LaYTe2 (space group No. 166) by r2SCAN+rVV10 -> C11 97.3 GPa, C12 35.9 GPa, C13 59.5 GPa, C33 76.7 GPa, C44 53.2 GPa, C14 30.2 GPa